DFT results

| crystal | space group | method | result |
|---|---|---|---|
| Pb3Sn2Se4S | Cm, no. 8 | DFT (PBEsol) | cell volume V (20 atoms) 540.0 Å³; volume per atom 27.00 Å³ |
| K2Se3 | Cmc2_1, no. 36 | r2SCAN meta-GGA | cell volume V 619.0 Å³; number of atoms in the cell 20 |
| In2S3 | R-3, no. 148 | r2SCAN meta-GGA | cell volume V (hexagonal axes, 30 atoms) 693.4 Å³; volume per atom 23.11 Å³ |
| TaW2B6 | R-3m | DFT (PBEsol) | cell volume V (hexagonal axes, Z = 3) 238.8 Å³ |